Fr2AsCl5 [I4mm] (+1.5% biaxial strain in the (001) plane, other dimensions held) was studied in DFT (PBEsol), where its static dielectric constant κ equals 7.2. Within DFT (r2SCAN), ScZrTaO6 [P42nm] is found to have a static dielectric constant κ of 35.0.